DFT results

Crystal, Symmetry, Functional, Result
Ni6AlSi, P4/mmm, PET-OMat-S (machine-learned potential), cell volume 87.70 Å³; number of formula units Z 1
ordered LiSn0.5Ge0.5O2, "C2, no. 5", DFT-r2SCAN, unit-cell volume (16 atoms) 191.8 Å³; volume per atom 11.99 Å³
Cs2 Si1 Zn1, "Cmcm, no. 63", PET-OMat-S (machine-learned potential), volume of the unit cell (Z = 4) 631.0 Å³
NiAs-type nickel bismuthide, -, SCAN, unit cell volume (Z = 2) 76.22 Å³
Al2 S1 Te2, "Imm2, no. 44", DFT (LDA), unit-cell volume 273.1 Å³; number of formula units Z 2
L21 Co2FeGa, -, DFT-r2SCAN, unit cell volume 182.4 Å³; number of atoms in the cell 16; volume per atom 11.40 Å³
Ac1 Na1 Pb2 S1 Se3, "Imm2, no. 44", DFT-r2SCAN, unit-cell volume (16 atoms) 464.5 Å³
Se4 W1 Zr1, "Cmm2, no. 35", r2SCAN+rVV10, unit-cell volume (12 atoms) 279.0 Å³